Computed values

cubic cesium chloride (110) covered by trigonal magnesium iodide (0001) was studied in r²SCAN+rVV10, where its work of separation W_sep equals 0.187 J m-2, its shortest interatomic distance across the interface equals 3.73 Å and its dipole-induced potential shift at the interface equals 0.159 eV.
Cmcm YGe3(010) on Pm-3m NdHg(110) was studied in r²SCAN+rVV10, where its work of separation W_sep equals 2.43 J m-2 and its shortest interatomic distance across the interface equals 2.76 Å.
titanium dioxide (100) (P4_2/mnm) covered by cubic TmAu(100) was studied in r²SCAN+rVV10 (remark: this method failed a lab check: work of separation), where its work of separation W_sep equals 2.76 J m-2.
Pnma Pd3B(001) on Im-3m K(110) was studied in r²SCAN+rVV10, where its work of separation W_sep equals 1.42 J m-2, its shortest interatomic distance across the interface equals 3.09 Å and its contact potential difference Φ(Pd3B) − Φ(K) equals 2.63 eV.
Within r²SCAN+rVV10, trigonal Ge2As2Te5(0001) covered by tetragonal lanthanum oxychloride (001) is found to have a work of separation W_sep of 0.22 J m-2, a shortest interatomic distance across the interface of 3.47 Å and a dipole-induced potential shift at the interface of 0.04 eV.
Within r²SCAN+rVV10, cubic beryllium sulfide (110) covered by c-BN(110) is found to have a work of separation W_sep of 1.12 J m-2, a shortest interatomic distance across the interface of 1.73 Å and a dipole-induced potential shift at the interface of 0.32 eV.
cubic FeCo(110) covered by cubic iron(110) was studied in r²SCAN+rVV10, where its work of separation W_sep equals 6.00 J m-2, its shortest interatomic distance across the interface equals 2.45 Å and its contact potential difference Φ(Fe) − Φ(FeCo) equals 0.0506 eV.
Within r²SCAN+rVV10, Cmcm La3TaO7(110) on F-43m BeTe(111)A, fit 3 is found to have a work of separation W_sep of 1.73 J m-2, a shortest interatomic distance across the interface of 1.52 Å and a dipole-induced potential shift at the interface of -2.83 eV.
Ta-ended ditantalum nitride (10−11) with a ruthenium aluminide (110) overlayer was studied in r²SCAN+rVV10 (remark: this method failed its lab check), where its work of separation W_sep equals 4.72 J m-2, its work of adhesion (lesser of the work of separation and twice the metal surface energy) equals 4.72 J m-2 and its wetting angle θ equals 42 °.
Within r²SCAN+rVV10, PbFCl-type barium hydride bromide (001) covered by pyrite-type copper disulfide (100) (remark: this method failed a lab check: work of separation) is found to have a work of separation W_sep of 0.22 J m-2.
hexagonal molybdenum ditelluride (0001) covered by hexagonal lanthanum(0001) was studied in r²SCAN+rVV10 (remark: this method failed a lab check: work of separation), where its work of separation W_sep equals 1.15 J m-2.
hexagonal ruthenium(0001) covered by orthorhombic Fe3Al2Si4(010) was studied in r²SCAN+rVV10, where its work of separation W_sep equals 4.25 J m-2, its shortest interatomic distance across the interface equals 2.33 Å and its contact potential difference Φ(Fe3Al2Si4) − Φ(Ru) equals -0.0965 eV.
orthorhombic InGaN2(010) [wurtzite (10-10)] covered by AuCu3-type TmIn3(111) was studied in r²SCAN+rVV10 (remark: this method failed a lab check: work of separation), where its work of separation W_sep equals 2.28 J m-2.
Within r²SCAN+rVV10, orthorhombic germanium selenide (100) covered by orthorhombic barium disilicate (100) is found to have a work of separation W_sep of 0.38 J m-2, a shortest interatomic distance across the interface of 3.10 Å and a dipole-induced potential shift at the interface of -0.94 eV.
P21/m MoTe2(001) on R-3m Bi(01-12) was studied in r²SCAN+rVV10, where its work of separation W_sep equals 0.41 J m-2, its shortest interatomic distance across the interface equals 3.51 Å and its contact potential difference Φ(MoTe2) − Φ(Bi) equals 0.54 eV.
Within r²SCAN+rVV10, cubic YbHg(100) covered by cubic Ta3Al2C(100) is found to have a work of separation W_sep of 2.67 J m-2, a shortest interatomic distance across the interface of 2.43 Å and a contact potential difference Φ(Ta3Al2C) − Φ(YbHg) of 0.851 eV.
Within r²SCAN+rVV10, Fddd TiSi2(010) on I-4 Ni3P(101) is found to have a work of separation W_sep of 3.87 J m-2, a shortest interatomic distance across the interface of 2.20 Å and a contact potential difference Φ(TiSi2) − Φ(Ni3P) of -0.657 eV.
Fm-3m PbSe(100) on Pnnm RuP2(101) was studied in r²SCAN+rVV10, where its work of separation W_sep equals 1.09 J m-2, its shortest interatomic distance across the interface equals 2.72 Å and its dipole-induced potential shift at the interface equals -0.944 eV.
Within r²SCAN+rVV10, V-ended trivanadium silicide (111) with a sodium(110) overlayer is found to have a work of separation W_sep of 1.33 J m-2, a work of adhesion (lesser of the work of separation and twice the metal surface energy) of 0.53 J m-2, a wetting angle θ of 0 ° and an interface spacing of 2.40 Å.
Within r²SCAN+rVV10, Sr(111) on MgO(001) (rock salt structure) (remark: this method failed its lab check) is found to have a work of separation W_sep of 0.31 J m-2, a work of adhesion (lesser of the work of separation and twice the metal surface energy) of 0.31 J m-2 and a wetting angle θ of 106 °.
grossite calcium dialuminate (100) covered by cubic LaMg2(111) was studied in r²SCAN+rVV10 (remark: this method failed a lab check: work of separation), where its work of separation W_sep equals 1.19 J m-2.
Within r²SCAN+rVV10, cubic iron disulfide (100) covered by monoclinic hafnium tritelluride (001) (remark: this method failed a lab check: work of separation) is found to have a work of separation W_sep of 0.479 J m-2.
Within r²SCAN+rVV10, Fm-3m Li2S(110) on Ibam SiSe2(010) is found to have a work of separation W_sep of 0.200 J m-2, a shortest interatomic distance across the interface of 3.01 Å and a dipole-induced potential shift at the interface of 0.175 eV.
perovskite yttrium scandate (100) covered by L12 VRh3(110) was studied in r²SCAN+rVV10 (remark: this method failed a lab check: work of separation), where its work of separation W_sep equals 2.50 J m-2.
Within r²SCAN+rVV10, Fm-3m Pt(111) on C2/m CoGe(100) is found to have a work of separation W_sep of 3.67 J m-2, a shortest interatomic distance across the interface of 2.42 Å and a contact potential difference Φ(Pt) − Φ(CoGe) of 1.09 eV.
titanium dioxide (110) (P4_2/mnm) covered by hexagonal InGaO3(0001) was studied in r²SCAN+rVV10, where its work of separation W_sep equals 0.513 J m-2, its shortest interatomic distance across the interface equals 1.88 Å and its dipole-induced potential shift at the interface equals -0.267 eV.
orthorhombic germanium monosulfide (001) covered by cubic cesium chloride (110) was studied in r²SCAN+rVV10, where its work of separation W_sep equals 0.218 J m-2, its shortest interatomic distance across the interface equals 3.06 Å and its dipole-induced potential shift at the interface equals -0.759 eV.
Within r²SCAN+rVV10, hexagonal BaAgP(10-12) covered by C49 zirconium disilicide (001) (remark: this method failed a lab check: work of separation) is found to have a work of separation W_sep of 1.36 J m-2.
Within r²SCAN+rVV10, chalcopyrite copper indium telluride (001) covered by fcc aluminum(100), coincidence cell 2 (remark: this method failed a lab check: work of separation) is found to have a work of separation W_sep of 1.13 J m-2.
Within r²SCAN+rVV10, trigonal Hf2N2S(0001) covered by hexagonal indium nitride (0001)A is found to have a work of separation W_sep of 1.79 J m-2 and a shortest interatomic distance across the interface of 1.87 Å.